{"formula": "Hg2SnSiP4", "sg": "I-4", "case": "holes", "xc": "r2SCAN + SOC", "remark": "The undoped crystal's own electrons and holes change the coefficient by 10 μV/K or more up to 10¹⁸ per cm³ at 900 K, and the second set's often at heavier doping and lower temperature too. Those values hang on the gap, and on giving electrons and holes the same relaxation time. r2SCAN usually makes a gap too narrow. HSE06 gives these bands a gap of 1.17 eV", "thermoelectric power (TEP) at 600 K with doping of 1e+18 per cubic centimetre [uV/K]": 647, "thermoelectric power (TEP) at 600 K with doping of 1e+19 per cubic centimetre [uV/K]": 450, "thermoelectric power (TEP) at 600 K with doping of 1e+20 per cubic centimetre [uV/K]": 260, "thermoelectric power (TEP) at 600 K with doping of 1e+21 per cubic centimetre [uV/K]": 106}
{"formula": "Ge2 Pt1 Sr1", "sg": "R-3m, no. 166", "xc": "r²SCAN", "Re εr at 633 nm wavelength": -1.2, "optical dielectric constant (imaginary part, 633 nm)": 13}
{"formula": "Ge1 Hf1 Ta1", "sg": "P4/nmm, no. 129", "xc": "r²SCAN", "calculated energy gap [eV]": 0.00}
{"formula": "non-crystalline antimony-sulfur (33 at.% Sb and 67 at.% S)", "xc": "r2SCAN+rVV10", "remark": "a learned potential made the glass; this method failed its lab check; its conductivities tend to be low", "thermal conductivity at 100 K from Allen-Feldman theory [W m⁻¹ K⁻¹]": 0.159, "thermal conductivity at 150 K from Allen-Feldman theory [W m⁻¹ K⁻¹]": 0.179, "thermal conductivity at 200 K from Allen-Feldman theory [W m⁻¹ K⁻¹]": 0.188, "thermal conductivity at 250 K from Allen-Feldman theory [W m⁻¹ K⁻¹]": 0.194, "thermal conductivity at 400 K from Allen-Feldman theory [W m⁻¹ K⁻¹]": 0.201, "thermal conductivity at 500 K from Allen-Feldman theory [W m⁻¹ K⁻¹]": 0.202}
{"formula": "O2 Pb1", "sg": "I4_1/amd, no. 141", "case": "(100) in-plane biaxial strain of +3%, no out-of-plane cell relaxation", "xc": "r²SCAN", "average distance from each atom to its closest neighbor [Å]": 2.186, "minimum distance from Pb to its nearest neighbors [Å]": 2.181, "longest Pb–neighbour distance in the first coordination sphere [Å]": 2.244}
{"formula": "CuPt4", "sg": "I4/m", "case": "-1.6% biaxial strain in the (001) plane", "xc": "PBEsol", "lowest zone-center optical phonon frequency (negative if imaginary) [1/cm]": 109.0}
{"formula": "Ag1 Au2", "sg": "P2/m, no. 10", "case": "treated as non-magnetic", "xc": "r²SCAN", "calculated energy gap [eV]": 0.00}
{"formula": "Ce2N2Se", "sg": "P-3m1", "case": "(01-11) surface, ending in N over Ce, from the bulk band edges", "xc": "r²SCAN", "conduction band minimum below the vacuum level [eV]": 3.90}
{"formula": "C1 La1", "sg": "C2/m, no. 12", "xc": "r2SCAN+rVV10", "11 component of the elastic stiffness tensor in Voigt notation [GPa]": 99.2, "12 component of the elastic stiffness tensor in Voigt notation [GPa]": 28.3, "13 component of the elastic stiffness tensor in Voigt notation [GPa]": 21.0, "22 component of the elastic stiffness tensor in Voigt notation [GPa]": 74.2, "23 component of the elastic stiffness tensor in Voigt notation [GPa]": 14.2, "33 component of the elastic stiffness tensor in Voigt notation [GPa]": 44.5}
{"formula": "RbV3O8", "sg": "P21/m", "case": "(010) surface, ending in VO over O", "xc": "r²SCAN", "calculated band gap at the surface [eV]": 2.31}
{"formula": "Co1 Ga2 Sc8", "sg": "C2/m, no. 12", "xc": "r²SCAN", "average Bader volume of Sc [Å3]": 14.9, "average Bader volume of Co [Å3]": 37.1, "average Bader volume of Ga [Å3]": 36.1}
{"formula": "In3 Ni2 Pd1 Y3", "sg": "P-62m, no. 189", "xc": "r²SCAN", "Y 4d contribution to N(EF) in states per eV per Y atom": 0.99, "Ni 3d contribution to N(EF) in states per eV per Ni atom": 0.50, "Pd 4d contribution to N(EF) in states per eV per Pd atom": 0.19, "In 5s contribution to N(EF) in states per eV per In atom": 0.025, "In 5p contribution to N(EF) in states per eV per In atom": 0.77}
{"formula": "C12H2F8N2", "sg": "P2_1/c, no. 14", "xc": "r2SCAN+rVV10", "electron density-of-states effective mass [m_e]": 1.7, "electron effective density of states (Nc) at room temperature [per cm³]": 5.6e+19, "energy separation to the next conduction band [eV]": 0.20, "hole eff. mass [m_e]": 20, "valence-band density-of-states effective mass [m_e]": 23, "Nv at room temperature [per cm³]": 2.8e+21}
{"formula": "Al1 Ga1 In3 P6 Sc1", "sg": "C2, no. 5", "xc": "PBEsol", "electron effective mass [m_e]": 0.40}
{"formula": "Mg2SeTe", "sg": "R3m", "xc": "PBEsol", "static dielectric constant": 7.8}
{"formula": "Sb2 Ti5 V1", "sg": "P-4m2, no. 115", "xc": "r²SCAN", "calculated E_gap with SO coupling [eV]": 0.00}
{"formula": "Ga2 Y1", "sg": "I4_1/amd, no. 141", "xc": "r²SCAN", "bulk modulus [GPa]": 84}
{"formula": "Br3 Cl1 K1 Pd1 Tl1", "sg": "Pm, no. 6", "xc": "r2SCAN+SOC", "remark": "doubtful", "orientationally averaged effective hole mass (harmonic average) [m_e]": 1.644}
{"formula": "cubic antiperovskite Ca3AuN", "case": "-2.4% uniaxial deformation along [001]", "xc": "PBEsol", "lowest zone-center optical phonon frequency (negative if imaginary) [1/cm]": 72.98}
{"formula": "Ag1 La2 S5 Sb1", "sg": "Cmc2_1, no. 36", "xc": "r²SCAN", "E above hull [meV per atom]": 95, "energy of cohesion [eV/atom]": 4.54, "D_calc [g cm⁻³]": 5.26, "SOC-corrected formation energy [eV/atom]": -1.419}
{"formula": "Ia-3 La2O3 (110)/Fd-3m ZnGa2O4 (110) interface", "xc": "r2SCAN+rVV10", "interfacial work of separation [J m-2]": 1.36, "minimum atom–atom distance between film and substrate [Å]": 1.86, "dipole-induced potential shift at the interface [eV]": -2.18}
{"formula": "As1 Mn1 Ti1", "sg": "P-62m, no. 189", "xc": "r2SCAN + SOC", "orbital magnetic moment of titanium with spins along c [μB]": -0.005, "m_orb(Ti) for M ∥ [210] [μB]": -0.004}
{"formula": "SnO/WS2 van der Waals heterostructure", "xc": "r2SCAN+rVV10 with HSE06 band edges", "CBM of SnO relative to WS2 [eV]": 1.59}
{"formula": "Immm RbO (011) on a Pnma LaScO3 (111) substrate", "xc": "r2SCAN+rVV10 with HSE06 band edges", "VBM of RbO relative to LaScO3 [eV]": 2.10, "CBM of RbO relative to LaScO3 [eV]": -0.24}